Simulation summary

* Y2CuZn2 (Immm, orthorhombic): r2SCAN electric field gradient Vzz at Y 2.24 ×10²¹ V/m², Y-site field-gradient asymmetry parameter 0.27, electric field gradient Vzz at Cu -1.41 ×10²¹ V/m², Cu-site field-gradient asymmetry parameter 0.49, Cu quadrupolar coupling constant CQ (absolute value) 7.50 MHz, Cu NQR frequency ν_NQR (highest line) 3.90 MHz
* Y2Pd4GaGe3 (P-4m2, tetragonal): r2SCAN 11 component of the elastic stiffness tensor in Voigt notation 172 GPa, 12 component of the elastic stiffness tensor in Voigt notation 83.8 GPa, 13 component of the elastic stiffness tensor in Voigt notation 116 GPa, 33 component of the elastic stiffness tensor in Voigt notation 171 GPa, 44 component of the elastic stiffness tensor in Voigt notation 44.2 GPa, 66 component of the elastic stiffness tensor in Voigt notation 29.7 GPa
* Zn2OS (I-42d, tetragonal), substitutional nitrogen on the oxygen site (N_O): r2SCAN with HSE06 band edges zero-phonon energy for electron capture at a centre of charge 0 1.54 eV, reorganization energy for electron capture by the q = 0 defect 0.30 eV, ⟨ħω⟩ (e⁻ capture, initial q = 0) 40 meV, S (Huang–Rhys, lower bound) for e⁻ capture at q = 0 7.4, classical barrier for nonradiative electron capture in the 0 charge state 1.29 eV, luminescence peak if a centre of charge 0 captures an electron radiatively 1.24 eV
* Sr3Pt7In2 (R-3m, rhombohedral): r2SCAN product of resistivity and electron mean free path along the least favourable axis 24.5 ×10⁻¹⁶ Ω m²
* In2Ga2S3Se3 (Cm), neutral S interstitial, 30-atom cell, from the pure elements: r2SCAN+rVV10 (remark: doubtful: it includes the strain energy of another functional's geometry) formation enthalpy 1.31 eV
* Li2PdF6 (P42/mnm, tetragonal): r2SCAN electronic dielectric constant 2.79, ε_ion 3.39, index of refraction (n) 1.67, birefringence 0.077, reflectivity below the band gap 0.063, electronic polarizability volume 8.55 Å³ per formula unit
* rock-salt rubidium hydride (Fm-3m, cubic), hydrogen interstitial (H_i): r2SCAN+rVV10 with HSE06 band edges (+/-) thermodynamic transition level above the valence band edge 2.65 eV, (+/-) thermodynamic transition level below the conduction band edge 1.26 eV
* 4H-zinc(II) sulfide (P63mc, hexagonal), at p = 5 GPa: G0W0+BSE n_BSE(589 nm) 2.475; vs lab value: ZnS (phase not stated) at ambient pressure: refractive index 2.356 (298 K)
* GeO2(100) [P42/mnm]/GaN(100) [F-43m] heterojunction: r2SCAN+rVV10 with HSE06 band edges valence band offset (GeO2 relative to GaN) -1.33 eV, conduction band offset (GeO2 relative to GaN) -0.59 eV
* ordered Fe2Ge0.5Si0.5 (P3m1, trigonal): r2SCAN shear modulus of elasticity 44 GPa, tensile modulus 121 GPa
* P-4m2 InGaP2(001) [zincblende (100)] on Fd-3m C(100): r2SCAN+rVV10 minimum distance across the interface d_min 1.90 angstrom
* Zr6CoSe2 (P-62m, hexagonal): r2SCAN (remark: metallic, and in good metals electrons carry most of the heat) electron thermal conductivity ke at 300 K (WF law) 17 W/m·K, bulk/shear modulus ratio 1.81, longitudinal elastic wave velocity (vl) 5.53 km s⁻¹, vt 3.12 km s⁻¹, mean sound speed 3.47 km s⁻¹, ΘD 385 K, minimum lattice thermal conductivity 0.91 W/m·K
* CsKPbO3 (Cmcm, orthorhombic): r2SCAN energy above the convex hull 12 meV atom⁻¹, crystal binding energy relative to isolated atoms 3.52 eV atom⁻¹, D_calc 5.56 g/cm³, formation energy per atom including spin-orbit coupling -1.336 eV atom⁻¹
* La4Al5Br2 (Cmmm): r2SCAN intraband plasma frequency 1.80 eV, rms electron group velocity at EF 2.95 ×10⁵ m/s, λ × ρ0 50.3 ×10⁻¹⁶ Ω m², smallest intraband plasma frequency 1.47 eV, maximum plasma frequency 2.17 eV, resistivity × MFP along the best axis 34.9 ×10⁻¹⁶ Ω m²
* Au3PSe4 (I-42m, tetragonal): PBEsol volume per atom 24.0 Å³/atom
* Pb2MgTeO6 (R-3, rhombohedral): r2SCAN in-plane (ab) hole effective mass 1.9 m0, c-axis hole mass mh,c 0.96 m0